DFT results

At the r2SCAN's bands fitted to HSE06's (with spin-orbit coupling) level, Ag<sub>3</sub>K<sub>2</sub>P<sub>2</sub>Rb in R-3m shows a HSE06 band gap of the underlying bands, including spin–orbit coupling of 1.67 eV.
According to r2SCAN's bands fitted to HSE06's (with spin-orbit coupling), CdMgSeTe in R3m has a HSE06 band gap of the underlying bands, including spin–orbit coupling of 1.53 eV.
At the r2SCAN's bands fitted to HSE06's (with spin-orbit coupling) level, AgGaTe2 in Pna21 (temperature: 900, bands: hse06, carriers: electrons, doping: 19) shows a HSE06 band gap of the underlying bands, including spin–orbit coupling of 1.08 eV.
At the r2SCAN's bands fitted to HSE06's (with spin-orbit coupling) level, Se<sub>4</sub>Sn<sub>2</sub>Zr in C2/m shows a HSE06 band gap of the underlying bands, including spin–orbit coupling of 1.16 eV.